When tetragonal silver magnesium titanium selenide (Ag$_2$MgTiSe$_4$) in I-4 is calculated with r²SCAN+rVV10 and r²SCAN, the largest effective e$_{31}$ of a substrate-clamped film is 0.36 C/m2 and the max. energy harvesting FoM is 1.4 GPa.
We ran r²SCAN+U and HSE06 on monoclinic vanadium oxide (V$_5$O$_{12}$) in C2 and found that its largest effective e$_{31}$ of a substrate-clamped film is 0.73 C/m2 and its max. energy harvesting FoM is 3.9 GPa.